First-principles data

Formula; Symmetry; System; Functional; Remark; Interaction energy of the pair (negative for attraction) [eV]
tetragonal Mo10 Nb5 Zr1; I4₁/amd, no. 141; distant pair; PET-OMat-S (machine-learned potential); -; 0.033
monoclinic Co3 Ni2 Si9 Zn1; C2/m, no. 12; near pair; PET-OMAD-S (machine-learned potential); -; 0.169
Hf2Pt8AlNi5; P1; far pair; DFT-r2SCAN; doubtful: the cells may differ in a second way, such as a distortion that only some of them made, so their differences needn't come from the stated change; 1.396
trigonal C5 K3 Pd3 Rb3 Si1; P31m, no. 157; intermediate pair configuration; LC-ωPBE; doubtful: it includes the strain energy of another functional's geometry; 0.957